DFT results

r2SCAN predicts that Zr2Mn2CSi2 (space group #139) has a density of states within about 0.2 eV of the Fermi level of 0.350 states/eV per atom, a spin polarisation near the Fermi level of 20.81 % and a largest spin moment on one atom of 2.860 μB.